First-principles data

potassium copper antimonide KCu4Sb2 (R-3m) by r²SCAN+rVV10 → unit cell volume (hexagonal axes, 21 atoms) 424.8 Å³, volume per atom 20.23 Å³
La2GaN3 (C2/c) by r²SCAN+D3(BJ)-ATM+SOC → unit cell volume (48 atoms) 741.2 Å³